When valence-band holes in tetragonal Ta₂Co₂AlSb in I4̄2d is calculated with r2SCAN+SOC (remark: The undoped crystal's own electrons and holes change the coefficient by 10 μV/K or more up to 10¹⁹ per cm³ at 900 K, and the second set's often at heavier doping and lower temperature too. Those values hang on the gap, and on giving electrons and holes the same relaxation time. HSE06 gives these bands a gap of 1.31 eV), the Seebeck coefficient at 600 K (doping 1e+18 per cm³) is 718 μV/K, the Seebeck coefficient at 600 K (doping 1e+19 per cm³) is 521 μV/K, the Seebeck coefficient at 600 K (doping 1e+20 per cm³) is 332 μV/K and the Seebeck coefficient at 600 K (doping 1e+21 per cm³) is 180 μV/K.
When electrons in the conduction band of P-Cu₂WS₄ is calculated with HSE06+SOC, the Seebeck coefficient at 600 K (doping 1e+18 per cm³) is -662 μV/K, the Seebeck coefficient at 600 K (doping 1e+19 per cm³) is -464 μV/K, the Seebeck coefficient at 600 K (doping 1e+20 per cm³) is -270 μV/K and the Seebeck coefficient at 600 K (doping 1e+21 per cm³) is -108 μV/K.
We ran r2SCAN+SOC on valence-band holes in monoclinic ZnInGeAs₃ in Cm (remark: The undoped crystal's own electrons and holes change the coefficient by 10 μV/K or more up to 10¹⁹ per cm³ at 300 K, up to 10¹⁹ at 600 K and up to 10²⁰ at 900 K, and the second set's often at heavier doping and lower temperature too. Those values, of which some even have their sign reversed, hang on the gap, and on giving electrons and holes the same relaxation time. r2SCAN usually makes a gap too narrow. HSE06 gives these bands a gap of 0.25 eV) and found that its Seebeck coefficient at 600 K (doping 1e+18 per cm³) is -45 μV/K, its Seebeck coefficient at 600 K (doping 1e+19 per cm³) is 63 μV/K, its Seebeck coefficient at 600 K (doping 1e+20 per cm³) is 144 μV/K and its Seebeck coefficient at 600 K (doping 1e+21 per cm³) is 63 μV/K.
We ran r2SCAN+SOC on valence-band holes in trigonal BaTaVO₆ in P3 and found that its Seebeck coefficient at 600 K (doping 1e+18 per cm³) is 776 μV/K, its Seebeck coefficient at 600 K (doping 1e+19 per cm³) is 578 μV/K, its Seebeck coefficient at 600 K (doping 1e+20 per cm³) is 383 μV/K and its Seebeck coefficient at 600 K (doping 1e+21 per cm³) is 208 μV/K.
When valence-band holes in triclinic RbSbBrF₃ in P1̄ is calculated with r2SCAN+SOC (remark: The holes are so heavy that they may hop rather than move in bands, which the calculation assumes), the Seebeck coefficient at 600 K (doping 1e+18 per cm³) is 770 μV/K, the Seebeck coefficient at 600 K (doping 1e+19 per cm³) is 572 μV/K, the Seebeck coefficient at 600 K (doping 1e+20 per cm³) is 372 μV/K and the Seebeck coefficient at 600 K (doping 1e+21 per cm³) is 168 μV/K.
We ran r2SCAN+SOC on valence-band holes in monoclinic GaAlS₃ in Cc and found that its Seebeck coefficient at 600 K (doping 1e+18 per cm³) is 726 μV/K, its Seebeck coefficient at 600 K (doping 1e+19 per cm³) is 528 μV/K, its Seebeck coefficient at 600 K (doping 1e+20 per cm³) is 331 μV/K and its Seebeck coefficient at 600 K (doping 1e+21 per cm³) is 142 μV/K.
We ran HSE06+SOC on electrons in Sr2Sb2O2S3 in C2/m and found that its Seebeck coefficient at 600 K (doping 1e+18 per cm³) is -590 μV/K, its Seebeck coefficient at 600 K (doping 1e+19 per cm³) is -394 μV/K, its Seebeck coefficient at 600 K (doping 1e+20 per cm³) is -210 μV/K and its Seebeck coefficient at 600 K (doping 1e+21 per cm³) is -64 μV/K.
When valence-band holes in cubic Mg₃NF₃ in Pm3̄m is calculated with r2SCAN+SOC, the Seebeck coefficient at 600 K (doping 1e+18 per cm³) is 781 μV/K, the Seebeck coefficient at 600 K (doping 1e+19 per cm³) is 583 μV/K, the Seebeck coefficient at 600 K (doping 1e+20 per cm³) is 386 μV/K and the Seebeck coefficient at 600 K (doping 1e+21 per cm³) is 203 μV/K.
When electrons in the conduction band of tetragonal Mg₂CoH₅ is calculated with r2SCAN+SOC (remark: The undoped crystal's own electrons and holes change the coefficient by 10 μV/K or more up to 10¹⁹ per cm³ at 600 K and up to 10²⁰ at 900 K, and the second set's often at heavier doping and lower temperature too. Those values hang on the gap, and on giving electrons and holes the same relaxation time. r2SCAN usually makes a gap too narrow. HSE06 gives these bands a gap of 1.32 eV), the Seebeck coefficient at 600 K (doping 1e+18 per cm³) is -261 μV/K, the Seebeck coefficient at 600 K (doping 1e+19 per cm³) is -361 μV/K, the Seebeck coefficient at 600 K (doping 1e+20 per cm³) is -214 μV/K and the Seebeck coefficient at 600 K (doping 1e+21 per cm³) is -69 μV/K.
We ran r2SCAN+SOC on electrons in the conduction band of monoclinic Al₄SiO₈ in C2/m and found that its Seebeck coefficient at 600 K (doping 1e+18 per cm³) is -471 μV/K, its Seebeck coefficient at 600 K (doping 1e+19 per cm³) is -276 μV/K and its Seebeck coefficient at 600 K (doping 1e+20 per cm³) is -108 μV/K.
When electrons in the conduction band of tetragonal AgCd₂GaTe₄ in I4̄2m is calculated with HSE06+SOC, the Seebeck coefficient at 600 K (doping 1e+18 per cm³) is -294 μV/K, the Seebeck coefficient at 600 K (doping 1e+19 per cm³) is -126 μV/K and the Seebeck coefficient at 600 K (doping 1e+20 per cm³) is -51 μV/K.
When electrons in the conduction band of monoclinic SrCaLaBiO₆ in Pc is calculated with HSE06+SOC, the Seebeck coefficient at 600 K (doping 1e+18 per cm³) is -586 μV/K, the Seebeck coefficient at 600 K (doping 1e+19 per cm³) is -391 μV/K, the Seebeck coefficient at 600 K (doping 1e+20 per cm³) is -213 μV/K and the Seebeck coefficient at 600 K (doping 1e+21 per cm³) is -96 μV/K.
We ran HSE06 on valence-band holes in tetragonal Ba₂TbNbO₆ in I4/m and found that its Seebeck coefficient at 600 K (doping 1e+18 per cm³) is 836 μV/K, its Seebeck coefficient at 600 K (doping 1e+19 per cm³) is 638 μV/K, its Seebeck coefficient at 600 K (doping 1e+20 per cm³) is 439 μV/K and its Seebeck coefficient at 600 K (doping 1e+21 per cm³) is 241 μV/K.
We ran r2SCAN+SOC on valence-band holes in monoclinic ThB₂O₅ in C2/c and found that its Seebeck coefficient at 600 K (doping 1e+18 per cm³) is 771 μV/K, its Seebeck coefficient at 600 K (doping 1e+19 per cm³) is 573 μV/K, its Seebeck coefficient at 600 K (doping 1e+20 per cm³) is 375 μV/K and its Seebeck coefficient at 600 K (doping 1e+21 per cm³) is 180 μV/K.
When electrons in the conduction band of Zr₂InC MAX phase is calculated with r2SCAN+SOC (remark: The undoped crystal's own electrons and holes change the coefficient by 10 μV/K or more up to 10²¹ per cm³ at 300 K, up to 10²¹ at 600 K and up to 10²¹ at 900 K, and the second set's often at heavier doping and lower temperature too. Those values, of which some even have their sign reversed, hang on the overlap, and on giving electrons and holes the same relaxation time. r2SCAN can close a real gap. HSE06 gives these bands no gap), the Seebeck coefficient at 600 K (doping 1e+18 per cm³) is 8 μV/K, the Seebeck coefficient at 600 K (doping 1e+19 per cm³) is 8 μV/K, the Seebeck coefficient at 600 K (doping 1e+20 per cm³) is 8 μV/K and the Seebeck coefficient at 600 K (doping 1e+21 per cm³) is 6 μV/K.
We ran HSE06+SOC on valence-band holes in tetragonal CdZnTe₂ in I4̄2d and found that its Seebeck coefficient at 600 K (doping 1e+18 per cm³) is 553 μV/K, its Seebeck coefficient at 600 K (doping 1e+19 per cm³) is 356 μV/K, its Seebeck coefficient at 600 K (doping 1e+20 per cm³) is 173 μV/K and its Seebeck coefficient at 600 K (doping 1e+21 per cm³) is 58 μV/K.